First-principles data

r²SCAN run on ScZrGe (I4/mmm) finished: net spin moment = 0.00 μ_B/atom
r²SCAN run on calcium bromide chloride (No. 29) finished: formation energy = -2.49 eV/atom
r²SCAN run on NaSi(CN2)N (No. 61) finished: atomic volume = 12.7 A^3/atom
r²SCAN run on LiMnF4 (No. 14) finished: largest altermagnetic band splitting = 0.16 eV, avg. altermagnetic splitting ΔE_avg = 0.056 eV, energy by which the lowest altermagnetic ordering is favored over its best non-AM competitor = -0.1 meV per magnetic atom